Simulation summary

With r²SCAN+rVV10, we obtain for rhombohedral Sb₂Te₃(0001)/cubic InAs(111)A a separation work of 0.401 J/m2 and a shortest interatomic distance across the interface of 3.15 Å.
With r²SCAN+rVV10, we obtain for zinc-blende AlSb(110)/orthorhombic GeS(100) a separation work of 0.316 J/m2, a shortest interatomic distance across the interface of 2.31 Å and an interface dipole potential of 0.623 eV.
With r²SCAN+rVV10, we obtain for hexagonal LaZn₅(10-10)/cubic NiAl(110) a separation work of 2.33 J/m2, a shortest interatomic distance across the interface of 2.37 Å and a junction contact potential of -0.686 eV.
Calculations on cubic KZnF₃(100)/cubic KMgF₃(100) with r²SCAN+rVV10 yield a separation work of 1.38 J/m2, a shortest interatomic distance across the interface of 1.98 Å and an interface dipole potential of -1.05 eV.
Calculations on tetragonal Sr₄As₂O(001)/cubic Si(100) with r²SCAN+rVV10 yield a separation work of 1.21 J/m2, a shortest interatomic distance across the interface of 2.37 Å and an interface dipole potential of -1.93 eV.
With r²SCAN+rVV10, we obtain for I4/mcm Zr2Si(101) on Fm-3m Pb(100) a separation work of 2.06 J/m2, a shortest interatomic distance across the interface of 2.77 Å and a junction contact potential of -0.479 eV.
With r²SCAN+rVV10, we obtain for Pna21 ZnSiN2(010) on R-3c Cr2O3(01-12) a separation work of 3.41 J/m2, a shortest interatomic distance across the interface of 1.74 Å and an interface dipole potential of 0.606 eV.
With r²SCAN+rVV10, we obtain for cubic LaSb(100)/cubic ZrIr₃(100) a separation work of 2.87 J/m2, a shortest interatomic distance across the interface of 2.64 Å and a junction contact potential of -1.41 eV.
Calculations on Pm-3m TmMg(100) on P4/mmm NbRu(111) with r²SCAN+rVV10 yield a separation work of 4.44 J/m2, a shortest interatomic distance across the interface of 2.60 Å and a junction contact potential of -1.27 eV.
With r²SCAN+rVV10, we obtain for monoclinic ScNbO₄(110)/tetragonal InGaAs₂(100) [zincblende (110)] a separation work of 0.455 J/m2, a shortest interatomic distance across the interface of 2.25 Å and an interface dipole potential of -0.318 eV.
Calculations on tetragonal InGaP₂(100) [zincblende (110)]/cubic Si(110), fit 3 with r²SCAN+rVV10 yield a separation work of 2.75 J/m2, a shortest interatomic distance across the interface of 2.26 Å and an interface dipole potential of -0.0129 eV.
With r²SCAN+rVV10, we obtain for orthorhombic YFeO₃(001)/tetragonal Si₃Ge(112) [diamond structure (110)] a separation work of 2.06 J/m2, a shortest interatomic distance across the interface of 1.73 Å and an interface dipole potential of -1.36 eV.
Calculations on hexagonal MoTe₂(0001)/trigonal CaZn₂As₂(0001) with r²SCAN+rVV10 yield a separation work of 0.376 J/m2, a shortest interatomic distance across the interface of 3.01 Å and an interface dipole potential of -0.299 eV.
With r²SCAN+rVV10, we obtain for cubic LaPb₃(100)/monoclinic Nb₂Se(001) a separation work of 1.27 J/m2, a shortest interatomic distance across the interface of 2.88 Å and a junction contact potential of -0.31 eV.
With r²SCAN+rVV10, we obtain for cubic GaAs(110)/orthorhombic OsP₂(101), fit 2 a separation work of 1.51 J/m2, a shortest interatomic distance across the interface of 2.33 Å and an interface dipole potential of -0.407 eV.
Calculations on Mn5Si3-type Y₅Si₃(0001)/hexagonal MoS₂(0001) with r²SCAN+rVV10 (remark: this method failed a lab check: work of separation) yield a separation work of 1.24 J/m2.